Computed values

r2SCAN+rVV10 predicts that RbTbCdTe3 (Cmcm, No. 63) has a phonon entropy Sph(50 K) of 61.2 J/(mol K), a phonon entropy Sph(100 K) of 138.0 J/(mol K), a phonon entropy Sph(200 K) of 233.4 J/(mol K), a phonon entropy Sph(298 K) of 291.0 J/(mol K), a phonon entropy Sph(600 K) of 394.8 J/(mol K) and a phonon entropy Sph(1000 K) of 471.0 J/(mol K).
r2SCAN gives La8Ga2Al (C2/m, No. 12) an E_hull of 87 meV per atom, a cohesive energy of 3.98 eV per atom, an electronic density of states at the Fermi level N(EF) of 0.79 per eV per atom, an unenhanced Sommerfeld coefficient γ of 20.6 mJ/(mol K²) and a mass density of 6.08 g/cc.